First-principles data

We ran r²SCAN+U on RuFeBa4O8 (space group No. 65) and found that its bulk over shear modulus is 2.09, its longitudinal sound speed is 5.25 km/s, its transverse sound speed is 2.84 km/s, its mean sound speed is 3.17 km/s, its Debye temperature is 378 K and its minimum lattice thermal conductivity is 0.98 W/(m K).